Computed values

MACE-MPA-0 (machine-learned potential) predicts that Ru4PtNi (space group Pm, No. 6) (Pm order) has an energy difference ΔE with respect to the Amm2 ordered configuration of -17.78 meV per atom.